| Crystal | Symmetry | Case | Method | Remark | Result |
|---|---|---|---|---|---|
| ScTeS | Cmcm | - | r2SCAN+rVV10 | metallic, and in good metals electrons carry most of the heat | electronic thermal conductivity by Wiedemann Franz at 300 K (r2SCAN) 20 W/(m K); bulk over shear modulus 2.05; longitudinal sound speed 4.38 km/s; transverse sound speed 2.38 km/s; mean sound speed 2.66 km/s; Debye temperature 271 K; minimum lattice thermal conductivity 0.60 W/(m K) |
| SnPd2 | Pnma | temp. 300 K | DFT (r2SCAN) | metallic, and in good metals electrons carry most of the heat; the lattice part leaves out scattering by electrons, so may be too high | electronic thermal conductivity by Wiedemann Franz at 300 K 38 W/(m K); lattice thermal conductivity within one 100 nm grain (a) 0.76 W/(m K); lattice thermal conductivity within one 100 nm grain (b) 0.97 W/(m K); lattice thermal conductivity within one 100 nm grain (c) 1.0 W/(m K) |
| NiYP2 | I-4m2 | - | DFT (r2SCAN) | metallic, and in good metals electrons carry most of the heat | electronic thermal conductivity by Wiedemann Franz at 300 K 35 W/(m K); bulk over shear modulus 1.49; longitudinal sound speed 6.80 km/s; transverse sound speed 4.05 km/s; mean sound speed 4.48 km/s; Debye temperature 523 K; minimum lattice thermal conductivity 1.3 W/(m K) |
| InGeTe2 | R-3m | - | r2SCAN+rVV10 | metallic, and in good metals electrons carry most of the heat | electronic thermal conductivity by Wiedemann Franz at 300 K (PBEsol) 19 W/(m K); bulk over shear modulus 2.18; longitudinal sound speed 3.58 km/s; transverse sound speed 1.91 km/s; mean sound speed 2.13 km/s; Debye temperature 210 K; minimum lattice thermal conductivity 0.45 W/(m K) |
| VWP2 | P-3m1 | - | DFT (r2SCAN) | metallic, and in good metals electrons carry most of the heat | electronic thermal conductivity by Wiedemann Franz at 300 K 35 W/(m K); bulk over shear modulus 1.38; longitudinal sound speed 6.88 km/s; transverse sound speed 4.18 km/s; mean sound speed 4.61 km/s; Debye temperature 573 K; minimum lattice thermal conductivity 1.5 W/(m K) |